DFT results

compound & space group & case & functional & remark & result \\
\hline
(301) Be2 Tl1 Zr2 surface & P4/mbm, no. 127 & - & r2SCAN & - & work function 3.82 eV \\
Na14Cd2O9 & P-3 & Li on Cd's site & r2SCAN with HSE06 band edges & further charges may be stable & zero phonon line (electron capture at charge 0) 1.24 eV; relaxation energy (electron capture at charge 0) 0.82 eV; mean phonon energy (electron capture at charge 0) 42 meV; lower bound on the Huang Rhys factor (electron capture at charge 0) 19.6; classical barrier to nonradiative capture (electron capture at charge 0) 0.05 eV \\
Br4 Na1 Ti1 & P2/m, no. 10 & - & r2SCAN+U+rVV10 & - & magnetisation 0.069 T \\
La4 Pt1 Rh3 & Pmm2, no. 25 & - & r2SCAN & - & electrons per atom (filled shells, Pt 5d) 8.9; band centre from the Fermi level (filled shells, Pt 5d) -3.54 eV \\